Computed values

When MgZnO<sub>2</sub> (magnesium zinc oxide) (space group No. 156) is calculated with PET-OMat-S (machine-learned potential), the unit-cell volume is 49.24 Å³, the number of atoms in the cell is 4 and the volume per atom is 12.31 Å³.

We ran LAK on the Nb-Mo-Au compound Nb<sub>2</sub>MoAu<sub>2</sub> (space group No. 139) and found that its volume of the unit cell is 181.3 Å³, its number of atoms in the cell is 10 and its volume per atom is 18.13 Å³.